Simulation summary

Zr₅Mn₄Fe (P4/mmm, no. 123)
functional: DFT-r2SCAN
Zr 4d PDOS at E_F (states/eV/Zr atom): 0.80
Mn 3d PDOS at E_F (states/eV/Mn atom): 0.77
Fe 3d PDOS at E_F (states/eV/Fe atom): 0.62